{"compound": "amorphous Ta51Si19Al15Ti15 oxide", "method": "r2SCAN+rVV10", "remark": "a learned potential made the glass", "mass density [g/cm³]": 5.594, "E-modulus [GPa]": 90.186, "average cation coordination number": 5.059, "mean bond length [Å]": 1.876, "ΔE_form [eV/atom]": -3.059}
{"compound": "BaSnTeO6", "space_group": "P312, trigonal", "method": "r2SCAN", "ρ [g/cm³]": 5.57, "energy relative to competing phases [meV/atom]": -35, "E_coh per atom [eV/atom]": 4.68}